Computed values

1. Mg2Zn2Ta2O9 (space group P-3c1): DFT-r2SCAN hole self-trapping energy 0.42 eV, depth of the in-gap state of the self-trapped hole 1.24 eV